DFT results

Formula & Symmetry & Functional & Remark & Result \\
\hline
tetragonal CuIn6 & P4/mmm, #123 & r2SCAN & - & cell volume 168.5 Å³; number of atoms in the cell 7 \\
trigonal MgH2CdO2Cl2 & P3m1, #156 & TPSS & - & cell volume V 116.3 Å³; number of atoms in the cell 8; volume per atom 14.54 Å³ \\
orthorhombic BeTiO3 & Pmc2_1, #26 & r2SCAN & - & unit cell volume 113.4 Å³; number of atoms in the cell 10 \\
orthorhombic AgCu2Bi & Pmmn, #59 & HSE06 & - & conventional cell volume 144.7 Å³; number of atoms in the cell 8 \\
CaCoCuSi2 & I-4m2 & HSE06 & doubtful: a missing or small moment may come from starting with too little spin, or none & unit cell volume (10 atoms) 154.0 Å³ \\
tetragonal TiNbRuAl2 & I4mm, #107 & PET-OMat-S (machine-learned potential) & - & unit cell volume 157.3 Å³; number of atoms in the cell 10; volume per atom 15.73 Å³ \\
triclinic Sn7Ge15IrSbO48 & P1, #1 & r2SCANh & - & volume of the unit cell 950.4 Å³; number of formula units Z 1 \\
hexagonal BaCdGa & P6_3/mmc, #194 & HSE06 & - & volume of the unit cell 185.3 Å³; number of formula units Z 2 \\
monoclinic LiLa2RuO6 & P2_1/c, #14 & PBE & not the ground state & unit-cell volume (Z = 2) 252.4 Å³ \\
cubic Ni7Si & Fm-3m, #225 & PBEsol & - & cell volume V 331.8 Å³; number of formula units Z 4 \\
tetragonal LaIn2GaN4 & I-42m, #121 & r2SCAN & - & cell volume V 250.4 Å³; number of formula units Z 2 \\
orthorhombic TaVS5 & Pmm2, #25 & LDA & - & cell volume V (7 atoms) 159.4 Å³; volume per atom 22.77 Å³ \\
monoclinic BiSeBr & P2_1/m, #11 & HSE06+D3(BJ) & - & cell volume V 181.5 Å³; number of atoms in the cell 6; volume per atom 30.24 Å³ \\
cubic ZnO & F-43m, #216 & PBE & - & unit cell volume 98.53 Å³; number of atoms in the cell 8 \\
AuCd-type MoPt & - & MEAM (force field) & - & conventional cell volume 59.22 Å³; number of formula units Z 2 \\
rhombohedral MgSnN2 & R-3m, #166 & SevenNet-0 (machine-learned potential) & - & unit cell volume (hexagonal axes, Z = 3) 140.7 Å³ \\